[HSE06 + SOC] monoclinic RbH2PO4 (P21/m), holes (remark: The holes are so heavy that they may hop rather than move in bands, which the calculation assumes): Seebeck coefficient (1e+18 cm⁻³ doping, 300 K) = 707 uV/K, Seebeck coefficient (1e+19 cm⁻³ doping, 300 K) = 508 uV/K, Seebeck coefficient (1e+20 cm⁻³ doping, 300 K) = 312 uV/K, Seebeck coefficient (1e+21 cm⁻³ doping, 300 K) = 128 uV/K
[DFT (r2SCAN)] triclinic CaZnSi3O8 (P-1): calculated direct gap Eg^dir = 4.83 eV